Calculations on GaLu2Ni2 (space group Immm, #71) with r2SCAN meta-GGA yield a modulus of rigidity (G) of 44 GPa and an E-modulus of 118 GPa.

With r²SCAN+rVV10, we obtain for C2N2Se2Sr (space group C2/c, #15) a modulus of rigidity (G) of 16 GPa and an E-modulus of 40 GPa.

With r2SCAN meta-GGA, we obtain for CrNi3B4 (space group Pm) a modulus of rigidity (G) of 137 GPa and an E-modulus of 354 GPa.

With r2SCAN meta-GGA, we obtain for GePtZr (space group Pnma, #62) a modulus of rigidity (G) of 88.5 GPa and an E-modulus of 228 GPa.